DFT results

| Crystal | Theory | Unit cell volume (Z = 4) [Å³] | Volume per atom [Å³] |
|---|---|---|---|
| α-lithium oxide | RPBE | 103.6 | 8.630 |